{"compound": "rhombohedral AgScSe2", "space_group": "R3m", "method": "r2SCAN", "energy above hull [meV/atom]": 8, "cohesive energy [eV/atom]": 4.26, "density [g/cm³]": 5.42, "lab value": "AgScSe2 (orthorhombic, AgErSe2 type, P212121): density 5.33 g/cm³ (X-ray density)"}
{"compound": "monoclinic Eu2SiS4", "space_group": "P21", "method": "r2SCAN", "energy above hull [meV/atom]": 0.0, "cohesive energy [eV/atom]": 4.75, "density [g/cm³]": 4.58, "lab value": "Eu2SiS4 (monoclinic, P21/m): density 4.563 g/cm³ (100 K, calculated from X-ray cell)"}
{"compound": "K2SrOsO5", "space_group": "Immm", "method": "r2SCAN", "energy above hull [meV/atom]": 34, "cohesive energy [eV/atom]": 4.74, "density [g/cm³]": 5.28, "formation energy with spin-orbit coupling [eV/atom]": -1.876}
{"compound": "monoclinic KNpN2", "space_group": "C2/m", "method": "r2SCAN", "energy above hull [meV/atom]": 0.0, "cohesive energy [eV/atom]": 4.83, "density [g/cm³]": 7.21, "formation energy with spin-orbit coupling [eV/atom]": -1.147}
{"compound": "cubic Rb2MgGeCl6", "space_group": "Fm-3m", "method": "r2SCAN+rVV10", "energy above hull [meV/atom]": 41, "cohesive energy [eV/atom]": 3.44, "density [g/cm³]": 3.01}
{"compound": "LiGeVTe3", "space_group": "P21/m", "method": "r2SCAN+rVV10", "energy above hull [meV/atom]": 62, "cohesive energy [eV/atom]": 3.54, "density [g/cm³]": 5.61, "formation energy with spin-orbit coupling [eV/atom]": -0.513}
{"compound": "BrF", "space_group": "P212121", "method": "r2SCAN+rVV10", "energy above hull [meV/atom]": 36, "cohesive energy [eV/atom]": 1.79, "density [g/cm³]": 3.75}
{"compound": "PdGeS3", "space_group": "C2/m", "method": "r2SCAN+rVV10", "energy above hull [meV/atom]": 0.0, "cohesive energy [eV/atom]": 3.98, "density [g/cm³]": 4.27, "lab value": "PdGeS3 (monoclinic): density 4.298 g/cm³ (X-ray density)"}
{"compound": "Cs2NpBr5Cl", "space_group": "I4mm", "method": "r2SCAN+U", "energy above hull [meV/atom]": 2, "density [g/cm³]": 4.52}
{"compound": "monoclinic Cs3LaBi2Te6", "space_group": "C2/m", "method": "r2SCAN+rVV10", "energy above hull [meV/atom]": 7, "cohesive energy [eV/atom]": 3.30, "density [g/cm³]": 5.77, "formation energy with spin-orbit coupling [eV/atom]": -1.028}
{"compound": "FrGdS2", "space_group": "R-3m", "method": "r2SCAN+rVV10", "energy above hull [meV/atom]": 0.0, "density [g/cm³]": 6.14, "formation energy with spin-orbit coupling [eV/atom]": -2.091}
{"compound": "orthorhombic K2SrNpF8", "space_group": "Pmmm", "method": "r2SCAN+U", "energy above hull [meV/atom]": 32, "density [g/cm³]": 4.58}
{"compound": "rhombohedral Sc2VMoO6", "space_group": "R3", "method": "r2SCAN+U", "energy above hull [meV/atom]": 32, "density [g/cm³]": 4.86}
{"compound": "monoclinic Sn2Se3", "space_group": "Cc", "method": "r2SCAN+rVV10", "energy above hull [meV/atom]": 125, "cohesive energy [eV/atom]": 3.34, "density [g/cm³]": 5.02, "formation energy with spin-orbit coupling [eV/atom]": -0.327}
{"compound": "orthorhombic KLiThTe3", "space_group": "Cmcm", "method": "r2SCAN+rVV10", "energy above hull [meV/atom]": 0.0, "cohesive energy [eV/atom]": 4.13, "density [g/cm³]": 5.38, "formation energy with spin-orbit coupling [eV/atom]": -1.390}
{"compound": "NaCa2IO6", "space_group": "P21/c", "method": "r2SCAN", "energy above hull [meV/atom]": 0.0, "cohesive energy [eV/atom]": 4.34, "density [g/cm³]": 4.27, "formation energy with spin-orbit coupling [eV/atom]": -1.974}
{"compound": "monoclinic Ba2AlH7", "space_group": "C2/c", "method": "r2SCAN", "energy above hull [meV/atom]": 0.0, "cohesive energy [eV/atom]": 2.93, "density [g/cm³]": 3.64}
{"compound": "tetragonal Sr8AuAs5", "space_group": "I-4", "method": "r2SCAN+rVV10", "energy above hull [meV/atom]": 0.0, "cohesive energy [eV/atom]": 3.78, "density [g/cm³]": 5.03, "formation energy with spin-orbit coupling [eV/atom]": -1.298}
{"compound": "trigonal RbPaV2O8", "space_group": "P-3m1", "method": "r2SCAN", "energy above hull [meV/atom]": 0.0, "cohesive energy [eV/atom]": 6.20, "density [g/cm³]": 3.94, "formation energy with spin-orbit coupling [eV/atom]": -2.942}
{"compound": "Y(HSeO3)(SeO3)·2H2O", "space_group": "P212121", "method": "r2SCAN+rVV10", "energy above hull [meV/atom]": 0.0, "cohesive energy [eV/atom]": 4.26, "density [g/cm³]": 3.52}
{"compound": "monoclinic K3PaSn2Te6", "space_group": "C2/m", "method": "r2SCAN+rVV10", "energy above hull [meV/atom]": 0.0, "cohesive energy [eV/atom]": 3.57, "density [g/cm³]": 5.19, "formation energy with spin-orbit coupling [eV/atom]": -0.943}
{"compound": "rhombohedral BaSr4H10", "space_group": "R-3m", "method": "r2SCAN", "energy above hull [meV/atom]": 39, "cohesive energy [eV/atom]": 2.79, "density [g/cm³]": 3.13}
{"compound": "monoclinic K3Pb2TaS6", "space_group": "C2/m", "method": "r2SCAN+rVV10", "energy above hull [meV/atom]": 41, "cohesive energy [eV/atom]": 4.15, "density [g/cm³]": 4.89, "formation energy with spin-orbit coupling [eV/atom]": -1.128}
{"compound": "trigonal PrGdAg2O4", "space_group": "P-3m1", "method": "r2SCAN", "remark": "4f levels left out", "energy above hull [meV/atom]": 29, "density [g/cm³]": 6.62, "net moment without the 4f moments of Pr [μB per formula unit]": 0.00}
{"compound": "Nb3O7F", "space_group": "Pnma", "method": "r2SCAN", "energy above hull [meV/atom]": 28, "cohesive energy [eV/atom]": 6.58, "density [g/cm³]": 4.37, "lab value": "Nb3O7F (orthorhombic, Cmmm): density 4.37 g/cm³ (calculated from X-ray cell)"}
{"compound": "KRhZnH6", "space_group": "P312", "method": "r2SCAN", "energy above hull [meV/atom]": 12, "cohesive energy [eV/atom]": 2.66, "density [g/cm³]": 3.35}
{"compound": "orthorhombic C12H12NaO12Y", "space_group": "C2221", "method": "r2SCAN+rVV10", "energy above hull [meV/atom]": 133, "cohesive energy [eV/atom]": 5.20, "density [g/cm³]": 2.01}
{"compound": "RbCrP2Se4S3", "space_group": "C2", "method": "r2SCAN+rVV10", "energy above hull [meV/atom]": 1, "cohesive energy [eV/atom]": 3.50, "density [g/cm³]": 3.60}
{"compound": "C4HBr2NO2", "space_group": "P21/c", "method": "r2SCAN+rVV10", "energy above hull [meV/atom]": 224, "cohesive energy [eV/atom]": 4.95, "density [g/cm³]": 2.82}
{"compound": "CsScF4", "space_group": "Cmcm", "method": "r2SCAN", "energy above hull [meV/atom]": 9, "cohesive energy [eV/atom]": 5.26, "density [g/cm³]": 3.62}
{"compound": "Cs2Sr2NpO6", "space_group": "C2/m", "method": "r2SCAN+U", "energy above hull [meV/atom]": 22, "density [g/cm³]": 5.46}
{"compound": "rhombohedral SrNi(CO3)2", "space_group": "R-3", "method": "r2SCAN+U", "energy above hull [meV/atom]": 27, "density [g/cm³]": 3.89}